First-principles data

Formula  Space group  System  Functional  Remark  Result
CsAuBr₄  C2/c  -  r²SCAN+rVV10  -  V$_{zz}$(Cs) 3.02 ×10²¹ V/m²; asymmetry parameter η of the Cs EFG tensor 0.37; Cs quadrupolar coupling magnitude 0.251 MHz; frequency of the uppermost Cs NQR line 0.053 MHz
iron diarsenide (FeAs$_2$)  Pnnm, No. 58  P dopant on an As site  r²SCAN with HSE06 band edges  -  trap level E$_t$ − E$_v$ (+/0) 0.55 eV; trap depth E$_c$ − E$_t$ (+/0) 0.76 eV; trap level E$_t$ − E$_v$ (0/−) 0.89 eV; trap depth E$_c$ − E$_t$ (0/−) 0.42 eV
Ba2LuCmO6  Fm-3m  -  r2SCAN meta-GGA  -  DOS(E$_F$) 0.31 per eV per atom
Fr$_2$NaH$_3$  I4/mmm, No. 139  -  DFT (PBEsol)  -  lowest zone-center optical phonon frequency (negative if imaginary) -295.4 cm⁻¹; mean high-frequency relative permittivity 3.934; zero-frequency electronic refractive index (directional average) 1.984; birefringence n$_∥$ − n$_⊥$ relative to the optic axis 0.013
Ba$_2$Pd$_2$In$_3$  C2/m, No. 12  -  r2SCAN meta-GGA  -  second-order elastic constant C$_{44}$ 38.0 GPa; second-order elastic constant C$_{55}$ 20.2 GPa; second-order elastic constant C$_{66}$ 13.8 GPa; second-order elastic constant C$_{15}$ -2.4 GPa; second-order elastic constant C$_{25}$ 1.4 GPa; second-order elastic constant C$_{35}$ 11.4 GPa
BaCuMnSe3  Cmcm  -  HSE06 hybrid DFT  -  calculated VBM–CBM gap 0.0 eV
Ca2Fe2O5  Pnma  -  r²SCAN+U  -  bulk modulus 138 GPa
Sc4ZnS2  Cmcm  -  r2SCAN meta-GGA  -  Sc 3d orbital occupancy per atom 2.0; occupied Sc 3d band centre relative to E$_F$ -2.11 eV; Zn 3d orbital occupancy per atom 9.9; occupied Zn 3d band centre relative to E$_F$ -7.12 eV; S 3p orbital occupancy per atom 4.7; occupied S 3p band centre relative to E$_F$ -5.43 eV
Mg$_2$ScSn  P4/mmm, No. 123  -  r2SCAN meta-GGA  without LO-TO splitting  top zone-centre optical mode 274 cm⁻¹
Na$_2$NiVS$_4$  P-1, No. 2  -  r2SCAN meta-GGA  -  energy separation to the next valence band of the same spin 0.30 eV
C$_{18}$H$_5$F$_5$  P-1, No. 2  -  r²SCAN+rVV10 shifted to the HSE06 gap  -  calculated E$_{onset}$ − E$_g$ 0.01 eV; E$_{onset}$ (direct absorption, α = 10/μm) 2.90 eV; α$_{dir}$(589 nm) 0.00 per μm
Na$_2$Sr$_3$Pd  Cmmm, No. 65  -  r2SCAN meta-GGA  -  volumetric mass density 2.73 g/cm³; energy relative to the most stable decomposition products 17 meV/atom; cohesive energy 2.16 eV/atom; electronic DOS g(E$_F$) 0.53 per eV per atom
MgGa$_2$F$_6$  C2/c, No. 15  (11-1) face, outermost layer F (out of MgF), subsurface Mg (out of MgF) and 3 F  r2SCAN meta-GGA  -  F surface-atom displacement along the outward normal, referenced to the slab center 0.12 Å
Heusler ScCo$_2$Sn  -  (001) plane strained biaxially by +3%, remaining dimensions unchanged  DFT (PBEsol)  -  lowest zone-center optical phonon frequency (negative if imaginary) 158.4 cm⁻¹
SrCu$_2$O$_4$  Pmna, No. 53  -  r2SCAN meta-GGA  -  formation energy per atom -1.4 eV/atom
ordered AuTe₀.₅S₀.₅  Cm, no. 8  -  r²SCAN + SOC  The undoped crystal's own electrons and holes change the coefficient by 10 μV/K or more up to 10²⁰ per cm³ at 300 K, up to 10²¹ at 600 K and up to 10²¹ at 900 K, and the second set's often at heavier doping and lower temperature too. Those values, of which some even have their sign reversed, hang on the overlap, and on giving electrons and holes the same relaxation time. r2SCAN can close a real gap. HSE06 gives these bands no gap  undoped Seebeck coefficient along the best-conducting direction at 300 K -8 μV K⁻¹; undoped Seebeck coefficient along the best-conducting direction at 600 K -13 μV K⁻¹; undoped Seebeck coefficient along the best-conducting direction at 900 K -18 μV K⁻¹; undoped Seebeck coefficient along the second-best conducting direction at 300 K -17 μV K⁻¹; undoped Seebeck coefficient along the second-best conducting direction at 600 K -27 μV K⁻¹; undoped Seebeck coefficient along the second-best conducting direction at 900 K -31 μV K⁻¹
BaAu  Pnma, No. 62  -  r2SCAN meta-GGA  -  phonon energy ħω below which 50% of the resistivity ρ(77 K) arises 6.3 meV
D022 TaAl3  I4/mmm  at 300 K  r2SCAN meta-GGA  -  cutoff frequency for 50% of the phonon heat transport 116 cm⁻¹; cutoff frequency for 90% of the phonon heat transport 277 cm⁻¹
Th$_2$HfTaON$_5$  Pc, No. 7  -  r2SCAN meta-GGA  -  volumetric mass density 11.16 g/cm³; energy relative to the most stable decomposition products 31 meV/atom; cohesive energy 7.42 eV/atom
hexagonal La2O3  P-3m1  F on O's site next to a vacancy of La  PBE0  the host may rearrange around F_O–v_La(0); F_O–v_La can rearrange into a lower defect  trap level E$_t$ − E$_v$ (0/2−) 1.80 eV
Au$_4$Ga$_3$Sn  Pmm2, No. 25  -  r2SCAN meta-GGA  -  real dielectric function ε$_1$(633 nm) -26; imaginary part of the dielectric constant at a wavelength of 633 nm 25
ordered Cd$_{0.5}$Hg$_{0.5}$Se$_{0.5}$Te$_{0.5}$  Pm, No. 6  [001] axis strained uniaxially by -1.6%  N12  -  E(ε) − E(0) 1.079 meV/atom; axial stress under uniaxial loading (tensile positive) -0.637 GPa
Ti$_3$Au$_2$In$_3$  P-62m, No. 189  -  r2SCAN meta-GGA  -  volume-normalised absorption cross-section of a small spherical particle in water over 400–700 nm 15 μm²/μm³; volume-normalised absorption cross-section of a small spherical particle in water over 700–1350 nm 4.6 μm²/μm³
SrTaF$_7$  P2$_1$/m, No. 11  interstitial H, Δμ at the growth limit of lowest defect ΔH$_f$  r²SCAN with HSE06 band edges  -  formation energy in the +1 charge state with the Fermi level at the valence band maximum -3.57 eV; formation energy in the 0 charge state with the Fermi level at the valence band maximum 3.32 eV; formation energy in the -1 charge state with the Fermi level at the valence band maximum 8.22 eV
Ta$_2$RuRh  I4/mmm, No. 139  -  r2SCAN meta-GGA  -  second-order elastic constant C$_{11}$ 316 GPa; second-order elastic constant C$_{12}$ 238 GPa; second-order elastic constant C$_{13}$ 214 GPa; second-order elastic constant C$_{33}$ 387 GPa; second-order elastic constant C$_{44}$ 74.4 GPa; second-order elastic constant C$_{66}$ 65.4 GPa
Cu$_3$ScO$_6$  Cmmm, No. 65  -  PBEsol+DMFT at 600 K  -  smaller of the magnetic-ion shares of the valence and conduction band edge states in DMFT, taken as 0 when no gap exists or a wide band sets it 0.00 %
Co3Ti on amorphous ZrO2  -  -  r²SCAN with HSE06 band edges  a learned potential made the glass; doubtful  p-type Schottky barrier 3.82 eV
CuO  P3m1  -  PBEsol+DMFT  -  calculated VBM–CBM gap 3.1 eV
Ti$_2$GaN  R3m, No. 160  -  WC  doubtful: it includes the strain energy of another functional's geometry  energy relative to the P63/mmc phase 28.35 meV/atom
La$_3$Se$_2$S  P-3m1, No. 164  O dopant on a S site, sublattice concentration 1/4  vdW-DF3-opt1  -  electronic density of states near the Fermi level (within about 0.4 eV) 0.614 states/eV per atom
MgIn$_2$SnO$_6$  P-3m1, No. 164  -  r²SCAN+rVV10  -  m$_e$* 0.17 mₑ
CdZrIrNi  F-43m, No. 216  -  r2SCAN meta-GGA  without LO-TO splitting  top zone-centre optical mode 193 cm⁻¹